Calculated properties

| crystal | space group | system | experimental value | theory | remark | result |
|---|---|---|---|---|---|---|
| SnGe2Si2 | Cm, no. 8 | - | - | PET-MAD-S 1.6 (machine-learned potential) | - | lowest q = 0 optical phonon frequency ν_opt (minus sign if imaginary) 56.57 cm⁻¹ |
| Ti3ZnIn | C2/m | - | - | DFT-r2SCAN | - | C44 48.4 GPa; C55 28.4 GPa; C66 65.6 GPa; C15 -14.9 GPa; C25 40.8 GPa; C35 -19.0 GPa |
| Ba3GaO | Pm-3m, no. 221 | on the lattice of Ca3GaO | - | DFT-HSE06 | - | theoretical band gap 0.00 eV |
| BaNdMn2O5 | P4/mmm | - | - | DFT-HSE06 | 4f moments left out | maximum absolute local magnetic moment on Mn (atomic-sphere integration) 3.71 Bohr magnetons |
| YAgTe2 | Pmm2 | - | - | DFT-r2SCAN | - | E_f -1.00 eV atom⁻¹ |
| Cd5ZnO6 | C2/m | - | - | DFT-r2SCAN | - | average phonon frequency of the Cd atoms 133 cm⁻¹; average phonon frequency of the Zn atoms 143 cm⁻¹; average phonon frequency of the O atoms 327 cm⁻¹ |
| ScZr2N3 | C2/m | - | - | DFT-PBEsol | - | mean density of states in a window of roughly ±0.4 eV centred on EF 0.273 states/eV per atom |
| CuAsSe | Pnma | neutral Cu vacancy, 24-atom cell | - | DFT-r2SCAN | - | mean density of states in a window of roughly ±0.4 eV centred on EF 0.213 states/eV per atom |
| FeRh2Ir8 | C2/m, no. 12 | - | - | DFT-r2SCAN | - | E_f -0.04 eV atom⁻¹ |
| LiLa2RuO6 | P21/c, no. 14 | - | - | DFT-r2SCAN | - | closest Ru–O contact distance 1.95 angstrom; closest Li–O contact distance 2.08 angstrom; closest La–O contact distance 2.41 angstrom |
| Ba2Rh3IrSn4 | P-4m2, no. 115 | - | - | DFT-r2SCAN | - | mean net atomic charge of Ba from Bader analysis 1.27 e; mean net atomic charge of Rh from Bader analysis -0.90 e; mean net atomic charge of Ir from Bader analysis -1.06 e; mean net atomic charge of Sn from Bader analysis 0.30 e |
| potassium hydroxide (KOH) | P21/c, no. 14 | - | - | DFT-r2SCAN | - | mean net atomic charge of K from Bader analysis 0.84 e; mean net atomic charge of O from Bader analysis -1.37 e; mean net atomic charge of H from Bader analysis 0.53 e |
| a-Si-Al-La-O-N (cation ratio Si:Al:La = 39:37:24, N/(N+O) = 0.35) | - | - | - | a learned potential | - | mass per unit volume 3.940 g/cm^3; number density 75.919 atoms/nm³; ⟨CN_cation⟩ 4.836 |
| Ni5Pt7 | P4/mmm, no. 123 | double counting: fixed, bands: r2scan, kelvin: 600 | - | r2SCAN+DMFT at 600 K with a fixed double counting | - | spectral weight on magnetic ions normalised to the total at the poorer edge of the DMFT energy gap, assigned 0 if there is no gap or a broad band sets it 0.00 % |
| Ba2IrPd3Sn4 | P-4m2, no. 115 | - | - | DFT-r2SCAN | - | bulk modulus 78 GPa |
| LaAlWO6 | P312 | - | - | DFT-r2SCAN | signs depend on the cell's orientation | second-order NLO tensor element d22 -4.11 pm/V |
| Ca4Al2(CO3)(OH)12·5H2O | P1 | - | - | r2SCAN and r2SCAN+rVV10 | - | ε(0) 6.3 |
| Ni2IrSn4 | C2/m | - | - | DFT-r2SCAN | - | closest Ir–Sn contact distance 2.62 angstrom; closest Ni–Sn contact distance 2.65 angstrom |
| RbPuSnI6 | P312, no. 149 | - | - | r2SCAN+rVV10 | - | E_f -1.17 eV atom⁻¹ |
| Mg2Al2Se3S2 | P-3m1 | - | - | r2SCAN+rVV10 | - | energy of exfoliation 14.9 meV Å⁻²; E_exfol/atom 21 meV/atom; IE (monolayer) 5.07 eV; single-layer electron affinity 2.95 eV |
| CaYNiS3 | Cmcm | - | - | DFT-HSE06 | - | theoretical band gap 1.36 eV |
| ZnIn2TeSe3 | P1, no. 1 | Li on the Zn site (Li_Zn) | - | DD-RSH-CAM | further charges may be stable | ε(0/-) − Ev 0.23 eV; Ec − ε(0/-) 1.75 eV |
| Y4Ag | I4/mmm, no. 139 | - | - | DFT-r2SCAN | - | bulk modulus 46 GPa |
| Sc4MnRu3 | I4/mmm | - | - | DFT-r2SCAN | - | modulus of elasticity in shear 57.9 GPa; elastic modulus 151 GPa; lateral contraction ratio ν 0.30; theoretical density 6.62 g/cm^3; bulk modulus 127 GPa; Ranganathan–Ostoja-Starzewski anisotropy index 0.11 |
| CaAu2SiSTe3 | Cm, no. 8 | - | - | r2SCAN+D3(BJ)-ATM | - | direction-averaged hole mass mh (harmonic mean) 0.309 mₑ |
| LaTiTaO6 | C2, no. 5 | conduction electrons | - | r2SCAN with spin–orbit coupling | The electrons are so heavy that they may hop rather than move in bands, which the calculation assumes | S (300 K, doping 1e+18 cm⁻³) -740 μV/K; S (300 K, doping 1e+19 cm⁻³) -541 μV/K; S (300 K, doping 1e+20 cm⁻³) -344 μV/K; S (300 K, doping 1e+21 cm⁻³) -154 μV/K |
| Sc4SnSe3 | I4/mmm, no. 139 | Sn-119 Mossbauer data | - | DFT-r2SCAN | - | Sn IS vs. CaSnO3 or SnO2 1.91 mm/s; ΔEQ(Sn) 0.08 mm/s; principal component of the electric field gradient at the tin site -0.91 ×10²¹ V/m²; asymmetry parameter η of the Sn EFG tensor 0.00 |
| Ag3F4 | P63/m, no. 176 | - | - | DFT-HSE06 | - | theoretical Eg (one spin channel) 2.83 eV |
| β-silver iodide | - | - | density 5.7 g/cm³ (iodyrite), formation enthalpy -61.8 kJ/mol (iodargyrite, 298 K); AgI (phase not stated): cohesive energy 108.3 kcal/mol | r2SCAN+rVV10 | - | distance to the convex hull 22 meV/atom; E_coh per atom 2.56 eV atom⁻¹; theoretical density 5.63 g/cm^3; ΔHf (incl. SOC) -0.232 eV atom⁻¹ |
| Sc3ZrAu4 | R-3m, no. 166 | - | - | DFT-r2SCAN | - | bulk modulus 120 GPa |
| Ca2ZnBiSb | Cmc21, no. 36 | - | - | r2SCAN and r2SCAN+rVV10 | - | ε(0) 21.8 |
| Sc2AuGa | P4/mmm, no. 123 | - | - | DFT-r2SCAN | - | ε2^inter(3 eV) 13; ε2^inter(5 eV) 9.2 |